MS1 run on TiCu2Pd (P4/mmm) finished: magnetic moment per atom = 0.4 μB/atom
DFT (r2SCAN) run on monoclinic Ni₃Rh₂Se₈ (#12) finished: magnetic moment per atom = 0.0 μB/atom
SCAN+rVV10 run on cubic V₃CrPt₁₂ (#229) finished: magnetic moment per atom = 0.5 μB/atom
DFT (r2SCAN) run on orthorhombic Sc₃TiSb₄ (#65) finished: magnetic moment per atom = 0.0 μB/atom